Calculated properties

MnFe7 (Im-3m) by HSE06 (remark: doubtful) → volume of the unit cell 206.0 Å³, number of formula units Z 2
Ca₆Pd₂Ge (P6̄2m) by PBEsol → unit cell volume (Z = 1) 240.3 Å³, volume per atom 26.70 Å³
Ti₂N₂Se (C2/m) by PET-OMat-S (machine-learned potential) → conventional cell volume (10 atoms) 130.8 Å³
Sc₃AlN₄ (I4/mmm) by PET-MAD-S 1.6 (machine-learned potential) → cell volume 169.9 Å³, number of formula units Z 2, volume per atom 10.62 Å³
BiAlBr₆ (R3) by r2SCAN+rVV10 → unit cell volume (hexagonal axes) 745.4 Å³, number of formula units Z 3
Sc₃Ga₂AlN₆ (Cm) by PBE → conventional cell volume 306.0 Å³, number of formula units Z 2
CrPt₃ (I4/mmm) by r2SCAN → cell volume 237.9 Å³, number of formula units Z 4, volume per atom 14.87 Å³
hexagonal diamond Sn (P63/mmc) by PET-OMAD-S (machine-learned potential) → cell volume 139.1 Å³, number of atoms in the cell 4
InAlPAs (R3m) by GFN1-xTB (tight binding) → volume of the unit cell (hexagonal axes) 283.0 Å³, number of formula units Z 3
Y3Ru2Cd (P4/mmm) by PET-OMAD-S (machine-learned potential) → unit-cell volume 125.6 Å³, number of formula units Z 1, volume per atom 20.93 Å³
Y₃Bi₂S (P3̄m1) by PBEsol → cell volume V (Z = 1) 160.4 Å³
LuCu6O8I (Fm-3m) by r2SCAN → unit-cell volume (Z = 4) 779.5 Å³, volume per atom 12.18 Å³
ScMg₂Zn (I4/mmm) by r2SCAN → unit cell volume 323.2 Å³, number of atoms in the cell 16, volume per atom 20.20 Å³
sulvanite Cu3VS4 (P-43m) by r2SCAN → unit-cell volume (Z = 1) 155.4 Å³
LiBaP (P4/nmm) by SevenNet-l3i5 (machine-learned potential) → conventional cell volume (6 atoms) 149.5 Å³, volume per atom 24.91 Å³
MoPt₃ (Pm3̄m) by MEAM (force field) → cell volume V 59.36 Å³, number of atoms in the cell 4, volume per atom 14.84 Å³
Ba6Sr5CaMg4 (C2/m) by r2SCAN → volume of the unit cell 1585 Å³, number of atoms in the cell 32
LiAgCu (Imma) by PBEsol → unit-cell volume 189.5 Å³, number of atoms in the cell 12
Ba₄Zr₃TiO₁₂ (P4/mmm) by HSE06 → unit-cell volume 284.4 Å³, number of formula units Z 1
GeSi3C3Sn (Amm2) by PET-OMat-S (machine-learned potential) → conventional cell volume 228.4 Å³, number of atoms in the cell 16, volume per atom 14.28 Å³
cesium vanadium trioxide (Pbcm) by r2SCAN+rVV10 → unit cell volume 373.0 Å³, number of atoms in the cell 20
Rb₂Na₂BaSb₂ (R3̄m) by r2SCAN+rVV10 → unit-cell volume (hexagonal axes) 776.8 Å³, number of formula units Z 3
CZSiS (Fmm2) by MACE-MPA-0 (machine-learned potential) → volume of the unit cell 590.8 Å³, number of atoms in the cell 32
rock salt strontium monotelluride by vdW-DF3-opt2 → cell volume 292.7 Å³, number of atoms in the cell 8